First-principles data

ZrTi$_2$Ni$_6$ (space group P$\bar{1}$, No. 2) / r2SCAN / real part of the dielectric constant at a wavelength of 633 nm: 15 / dielectric loss factor ε″ at 633 nm wavelength: 18
Ca$_4$AgGa (space group P4/mmm, No. 123) / r2SCAN / real part of the dielectric constant at a wavelength of 633 nm: -9.2 / dielectric loss factor ε″ at 633 nm wavelength: 5.4
Ta$_5$Ga$_{13}$ (space group Cmmm, No. 65) / r2SCAN / real part of the dielectric constant at a wavelength of 633 nm: 18 / dielectric loss factor ε″ at 633 nm wavelength: 21
MgRhIrIn (space group F$\bar{4}$3m, No. 216) / r2SCAN / real part of the dielectric constant at a wavelength of 633 nm: -3.9 / dielectric loss factor ε″ at 633 nm wavelength: 17
Zr$_2$Fe$_5$B$_4$ (space group Fmmm, No. 69) / r2SCAN / real part of the dielectric constant at a wavelength of 633 nm: 2.9 / dielectric loss factor ε″ at 633 nm wavelength: 21
MgZr$_2$Pt$_2$ (space group P4/mbm, No. 127) / r2SCAN / real part of the dielectric constant at a wavelength of 633 nm: -1.1 / dielectric loss factor ε″ at 633 nm wavelength: 20
ordered LaCu$_2$Ge$_{1.5}$Si$_{0.5}$ (space group P$\bar{4}$m2, No. 115) / r2SCAN / real part of the dielectric constant at a wavelength of 633 nm: 2.4 / dielectric loss factor ε″ at 633 nm wavelength: 19
Hf$_2$PdZn (space group P4/mmm, No. 123) / r2SCAN / real part of the dielectric constant at a wavelength of 633 nm: -3.3 / dielectric loss factor ε″ at 633 nm wavelength: 21
Sc$_6$PtP$_2$S$_3$ (space group C2/m, No. 12) / r2SCAN / real part of the dielectric constant at a wavelength of 633 nm: 1.4 / dielectric loss factor ε″ at 633 nm wavelength: 6.7
Ba2AlSi (space group Amm2) / r2SCAN / real part of the dielectric constant at a wavelength of 633 nm: 5.9 / dielectric loss factor ε″ at 633 nm wavelength: 12
Pt4Sn12Bi (space group Im-3) / r2SCAN / real part of the dielectric constant at a wavelength of 633 nm: -9.8 / dielectric loss factor ε″ at 633 nm wavelength: 18
InIr$_2$Te$_3$ (space group P$\bar{3}$m1, No. 164) / r2SCAN+rVV10 / real part of the dielectric constant at a wavelength of 633 nm: 2.3 / dielectric loss factor ε″ at 633 nm wavelength: 18
Fr$_2$EuF$_4$ (space group I4/mmm, No. 139) / r2SCAN / real part of the dielectric constant at a wavelength of 633 nm: 2.3 / dielectric loss factor ε″ at 633 nm wavelength: 0.48
Ba$_2$Pt$_4$CuGa$_3$ (space group P$\bar{4}$m2, No. 115) / r2SCAN / real part of the dielectric constant at a wavelength of 633 nm: -4.1 / dielectric loss factor ε″ at 633 nm wavelength: 15
SrMgSn$_3$ (space group I$\bar{4}$m2, No. 119) / r2SCAN / real part of the dielectric constant at a wavelength of 633 nm: 2.8 / dielectric loss factor ε″ at 633 nm wavelength: 25
Sr$_2$Pd$_4$ZnGa$_3$ (space group P$\bar{4}$m2, No. 115) / r2SCAN / real part of the dielectric constant at a wavelength of 633 nm: -12 / dielectric loss factor ε″ at 633 nm wavelength: 11
YCuAu$_4$Zn$_2$ (space group R$\bar{3}$m, No. 166) / r2SCAN / real part of the dielectric constant at a wavelength of 633 nm: -18 / dielectric loss factor ε″ at 633 nm wavelength: 14
NbPd$_{14}$Au (space group P4/mmm, No. 123) / r2SCAN / real part of the dielectric constant at a wavelength of 633 nm: -14 / dielectric loss factor ε″ at 633 nm wavelength: 24
Ti$_2$VRu$_3$ (space group P4/mmm, No. 123) / r2SCAN / real part of the dielectric constant at a wavelength of 633 nm: 26 / dielectric loss factor ε″ at 633 nm wavelength: 37
TiNbPd$_{14}$ (space group P4/mmm, No. 123) / r2SCAN / real part of the dielectric constant at a wavelength of 633 nm: -10 / dielectric loss factor ε″ at 633 nm wavelength: 35
Y$_2$IrPd (space group Fm$\bar{3}$m, No. 225) / r2SCAN / real part of the dielectric constant at a wavelength of 633 nm: -6.9 / dielectric loss factor ε″ at 633 nm wavelength: 14
Sc$_2$VB$_6$ (space group P6/mmm, No. 191) / r2SCAN / real part of the dielectric constant at a wavelength of 633 nm: 4.7 / dielectric loss factor ε″ at 633 nm wavelength: 19
Ag$_{15}$In$_4$Sn (space group P4/mmm, No. 123) / r2SCAN / real part of the dielectric constant at a wavelength of 633 nm: -21 / dielectric loss factor ε″ at 633 nm wavelength: 6.7
BaMgIn$_3$ (space group I4mm, No. 107) / r2SCAN / real part of the dielectric constant at a wavelength of 633 nm: -3.6 / dielectric loss factor ε″ at 633 nm wavelength: 23